| Crystal | Symmetry | Theory | Lifetime of electrons at 2 eV by G0W0 [fs] | Inelastic mean free path of electrons at 2 eV by G0W0 [nm] | Inelastic mean free path of electrons at 5 eV by G0W0 [nm] | Lifetime of holes at 2 eV by G0W0 [fs] | Inelastic mean free path of holes at 2 eV by G0W0 [nm] |
|---|---|---|---|---|---|---|---|
| Mg2Ni3Zn | P63/mmc | G₀W₀@r2SCAN | 5.3 | 4.1 | 1.2 | 1.8 | 0.24 |